formula, space group, system, functional, electron effective mass [electron masses]
Ba2ScGaS5, Cmc21, -, r2SCAN+rVV10, 0.62
MgHgZnTe3, Imm2, +5.4% shear strain between [010] and [001], PBEsol, 0.07
Al₂B₂PAs₃, Cm, -, mBJ, 0.31
KCd₂Zn₂As₂P, R3̄m, -, r²SCAN, 0.09
La₃AtO₇, Cmcm, -, r²SCAN, 1.70
C₈H₆BCl₂N, P1̄, -, r2SCAN+rVV10, 9.50
ordered Rb₀.₅Li₀.₅NO₃, C2/c, -, r²SCAN, 3.80
C₁₇H₁₈O₄, Cc, -, r2SCAN+rVV10, 2.80